Cl2H8N2O2Pt (space group P21/m, no. 11) | HSE06 | computed band-gap energy: 4.12 eV
SnH4 (tin tetrahydride) (space group C2/c, no. 15), 3 GPa | optPBE-vdW | computed band-gap energy: 4.05 eV